Calculated properties

| Formula | Space group | Method | Remark | Result | experiment |
|---|---|---|---|---|---|
| Ta7WGe8As8 | P4mm | r2SCAN | - | ρ 10.83 g cm⁻³; E_hull (compound itself excluded from the hull) 63 meV/atom; atomization energy per atom 5.22 eV per atom; total density of states (TDOS) at EF 0.25 per eV per atom | - |
| Hf2ZnCd | P4/mmm, No. 123 | r2SCAN | - | ρ 11.54 g cm⁻³; mean nearest-neighbour (NN) spacing 2.920 Å; lattice constant a 3.087 Å; c-axis lattice parameter 8.070 Å; average nearest-neighbor distance at the 12-coordinate Cd site 3.087 Å | - |
| glassy Ge-Te-S-Se (30 at.% Te, 19 at.% S and 14 at.% Se, balance Ge) | - | r2SCAN+rVV10 | a learned potential made the glass | mass density 4.48 g cm⁻³ | - |
| titanium(I) fluoride (TiF) | R-3m, No. 166 | r2SCAN+U+rVV10 | - | ρ 4.14 g cm⁻³ | - |
| Co3Pt4O8Cl6 | P-3, No. 147 | r2SCAN+U+rVV10 | - | ρ 6.23 g cm⁻³; E_hull (compound itself excluded from the hull) 78 meV/atom | - |
| ZnGaSi2P4 | R-3m | r2SCAN+rVV10 | - | ρ 4.16 g cm⁻³; E_hull (compound itself excluded from the hull) 367 meV/atom; atomization energy per atom 3.57 eV per atom; total density of states (TDOS) at EF 0.27 per eV per atom | - |
| CaSc2O4 | P-6 | r2SCAN | - | ρ 3.88 g cm⁻³; E_hull (compound itself excluded from the hull) 55 meV/atom; atomization energy per atom 6.71 eV per atom | CaSc2O4 (Pnma): density = 3.89 g/cm³ |
| non-crystalline Co-Ge-Zr-B (13 at.% Ge, 9 at.% Zr and 5 at.% B, balance Co) | - | r2SCAN | a learned potential made the glass | mass density 8.39 g cm⁻³ | - |